Calculated properties

## β-K2AgF4
r2SCAN results
effective density of states for holes at T = 300 K: 1.4e+21 per cm³
energy offset ΔE to the next same-spin valence band: 0.00 eV
energy separation between the spin-up and spin-down valence-band maxima: 0.44 eV